{"compound": "Al3Pt4La", "space_group": "R-3m", "system": "+2.25% biaxial strain in (11-20), no Poisson relaxation", "method": "DFT-r2SCAN", "mean nearest-neighbour distance [angstrom]": 2.640, "distance from aluminum to the closest atom in its first coordination shell [angstrom]": 2.527, "first-shell Al bond distance (max.) [angstrom]": 2.769}
{"compound": "HgMgS2", "space_group": "P3m1", "system": "under uniaxial strain of +2.25% in the [1-100] direction, other dimensions fixed", "method": "DFT-HSE06", "mean nearest-neighbour distance [angstrom]": 2.509, "distance from sulfur to the closest atom in its first coordination shell [angstrom]": 2.466, "first-shell S bond distance (max.) [angstrom]": 2.586}
{"compound": "L21 AlFeCo2", "system": "-3% biaxial strain in (001), no Poisson relaxation", "method": "DFT-r2SCAN", "mean nearest-neighbour distance [angstrom]": 2.402, "distance from aluminum to the closest atom in its first coordination shell [angstrom]": 2.402, "first-shell Al bond distance (max.) [angstrom]": 2.402}
{"compound": "(110) AlCu2Ag surface", "space_group": "P4mm", "system": "thickness t = 4.3 Å", "method": "DFT-r2SCAN", "mean nearest-neighbour distance [angstrom]": 2.498, "smallest interatomic separation [angstrom]": 2.432}
{"compound": "Mo5Ta2Ti", "space_group": "I4/mmm", "system": "under uniaxial strain of +1.6% in the [110] direction, other dimensions fixed", "method": "DFT-r2SCAN", "mean nearest-neighbour distance [angstrom]": 2.760, "distance from molybdenum to the closest atom in its first coordination shell [angstrom]": 2.760, "first-shell Mo bond distance (max.) [angstrom]": 2.790}
{"compound": "(110) AuMgSr2 surface", "space_group": "P4/mmm", "system": "thickness t = 13.4 Å", "method": "DFT-r2SCAN", "mean nearest-neighbour distance [angstrom]": 3.283, "film thickness measured between the outermost atomic centers [angstrom]": 11.07, "smallest interatomic separation [angstrom]": 3.124}
{"compound": "1T-PdSe2", "space_group": "P-3m1", "system": "+1.2% shear strain between [0001] and [1-100]", "method": "DFT-r2SCAN", "mean nearest-neighbour distance [angstrom]": 2.526, "distance from palladium to the closest atom in its first coordination shell [angstrom]": 2.526, "first-shell Pd bond distance (max.) [angstrom]": 2.528}
{"compound": "Ga4CuPd3La2", "space_group": "P-4m2", "system": "under uniaxial strain of -2.4% in the [100] direction, other dimensions fixed", "method": "DFT-r2SCAN", "mean nearest-neighbour distance [angstrom]": 2.643, "distance from copper to the closest atom in its first coordination shell [angstrom]": 2.474, "first-shell Cu bond distance (max.) [angstrom]": 2.510}